Calculated properties

When ordered AlTeCl0.5I0.5 in P1, No. 1 is calculated with vdW-DF3-opt1, the unit cell volume (6 atoms) is 200.9 Å³.

We ran r2SCAN on BaRuI6 in P-31m and found that its conventional cell volume (8 atoms) is 384.7 Å³ and its volume per atom is 48.09 Å³.

We ran HSE06+D3 on Kr (krypton) in Fm-3m, No. 225 and found that its unit-cell volume (4 atoms) is 218.2 Å³.

When PrFe5Ge in P6_3/mmc, No. 194 is calculated with PBE, the volume of the conventional unit cell is 411.9 Å³ and the number of atoms in the cell is 28.

When HoRuGe in Pnma, No. 62 is calculated with r2SCAN, the conventional cell volume is 219.8 Å³ and the number of atoms in the cell is 12.

When Pb5V3O12F in P63/m is calculated with r2SCAN, the volume of the conventional unit cell is 668.6 Å³ and the number of atoms in the cell is 42.

We ran mBEEF on YNb2Ge2 in I4/mmm and found that its cell volume (Z = 2) is 192.4 Å³.

When Ba5SrC12O12N12 in P-1 is calculated with r2SCAN+rVV10, the conventional cell volume (42 atoms) is 556.5 Å³.

We ran SevenNet-l3i5 (machine-learned potential) on ordered GeZr0.5Ti0.5O4 in C222, No. 21 and found that its unit cell volume (24 atoms) is 292.7 Å³.

When MnTe in R-3m is calculated with MS2, the volume of the unit cell (hexagonal axes, Z = 3) is 140.9 Å³ and the volume per atom is 23.49 Å³.

When Co4InGe3 in R3, No. 146 is calculated with r2SCAN, the unit-cell volume (hexagonal axes, 24 atoms) is 316.1 Å³.

When Ca4AlGa3O10 in Fmm2 is calculated with MACE-MPA-0 (machine-learned potential), the unit cell volume is 905.0 Å³ and the number of formula units Z is 4.

When ScSi2 (scandium disilicide) in Cmcm, No. 63 is calculated with LDA, the unit cell volume is 190.7 Å³, the number of atoms in the cell is 12 and the volume per atom is 15.89 Å³.

When VPdNi in P-6m2, No. 187 is calculated with r2SCAN, the cell volume is 38.36 Å³ and the number of formula units Z is 1.

We ran r2SCAN on ZnIn2Se4 (zinc indium selenide) in P-42m, No. 111 and found that its volume of the unit cell (Z = 1) is 190.8 Å³.

We ran HSE06 on InAl4Sb5 in Cm and found that its unit cell volume is 607.6 Å³, its number of atoms in the cell is 20 and its volume per atom is 30.38 Å³.

We ran MACE-MPA-0 (machine-learned potential) on In2GaAs3 in Cm, No. 8 and found that its volume of the conventional unit cell (Z = 2) is 332.7 Å³.

When RbCoMnSe3 in P2_1/m, No. 11 is calculated with r2SCAN, the conventional cell volume is 322.1 Å³ and the number of formula units Z is 2.

We ran PBEsol on β′-ZnCu and found that its unit-cell volume is 24.61 Å³ and its number of atoms in the cell is 2.

When Zn2HgTe3 in P1, No. 1 is calculated with HSE06, the unit cell volume (12 atoms) is 334.2 Å³ and the volume per atom is 27.85 Å³.

We ran PET-OMat-S (machine-learned potential) on PdInSn in Amm2, No. 38 and found that its cell volume V is 132.2 Å³, its number of atoms in the cell is 6 and its volume per atom is 22.04 Å³.

When Sn3Ti3CoSeS in P-6, No. 174 is calculated with PBEsol, the cell volume (9 atoms) is 163.1 Å³.

We ran GFN1-xTB (tight binding) on AlGaAs2 in P-4m2, No. 115 and found that its cell volume is 273.7 Å³ and its number of formula units Z is 3.

When LiSi2As3 in Cc, No. 9 is calculated with r2SCAN, the conventional cell volume is 513.1 Å³ and the number of formula units Z is 4.

We ran MACE-MPA-0 (machine-learned potential) on TaPt6Sn in P4/mmm, No. 123 and found that its volume of the unit cell is 130.8 Å³ and its number of atoms in the cell is 8.

We ran PBEsol on Na2AgPd3Al4 in P-4m2 and found that its volume of the unit cell (10 atoms) is 186.3 Å³.

When Sn4STe7 in P3m1, No. 156 is calculated with rev-vdW-DF2, the volume of the unit cell is 369.1 Å³, the number of formula units Z is 1 and the volume per atom is 30.75 Å³.

We ran PET-OMat-S+D3(BJ) (machine-learned potential) on HfW2O8 (hafnium tungstate) in P-3m1, No. 164 and found that its conventional cell volume (11 atoms) is 187.0 Å³.

When Mg4SnSiO8 in P2/m is calculated with PBE, the cell volume V (14 atoms) is 144.3 Å³.

We ran r2SCAN on LuPd2Pb in Pnma and found that its unit cell volume (Z = 4) is 332.3 Å³.

We ran HSE06 on Nb3WRh4Ni8 in I4/mmm and found that its unit cell volume (Z = 2) is 405.7 Å³.

We ran r2SCAN on Sm3Ni6Sb5 in Pmmn, No. 59 and found that its unit cell volume is 535.1 Å³ and its number of atoms in the cell is 28.